First-principles data

* BaYZn3GaO7 in P63mc, hexagonal, (10-10) slab, outermost layer half a plane of O, subsurface BaYZn, from the bulk band edges: r2SCAN meta-GGA surface electron affinity 2.65 eV
* Bi3MnS6 in P21/m, monoclinic: r2SCAN meta-GGA energy above hull 62 meV/atom, cohesive energy 3.27 eV/atom, density 5.87 g/cm³, formation energy with spin-orbit coupling -0.397 eV/atom
* La2Y2Pt3 in I213, cubic: r2SCAN meta-GGA wavelength (dip in reflectance) 430 nm, reflectance (dip in reflectance) 22 %
* AgIn3SbAsSe2 in Pm, 2 + 2 superlattice: GGA-PBEsol volume 29.3 Å³/atom
* Na2Ba2B10O17(OH)2 in C2, (10-1) surface, ending in OH (out of BOH) over O, BaBO2, B, B (out of BOH) and BO2: r2SCAN meta-GGA outer atoms move out from slab middle (H) -0.09 Å, outer atoms move out from slab middle (O) -0.02 Å
* RbEu(SeO4)2 in C2/m, monoclinic: r2SCAN meta-GGA hole mass (along b) 7.4 m_e, hole mass (at 3° from a) 7.8 m_e
* Sc3SbTe2 in C2/c, monoclinic: r2SCAN+rVV10 nearest neighbours (Sc–Sb) 2.86 Å, nearest neighbours (Sc–Te) 2.93 Å
* Fe11Ga13O32 in P-1, triclinic: r2SCAN+U mean Bader basin volume (Fe) 8.4 Å³, mean Bader basin volume (Ga) 8.2 Å³, mean Bader basin volume (O) 12.2 Å³